GGA-PBE gives Sc₄Pd₃Sb₄ in P-43m a unit-cell volume of 249.0 Å³, a number of formula units Z of 1 and a volume per atom of 22.64 Å³. GGA-PBEsol gives SrMgPdSi₂ in I-4m2 a volume of the conventional unit cell of 192.7 Å³, a number of formula units Z of 2 and a volume per atom of 19.27 Å³.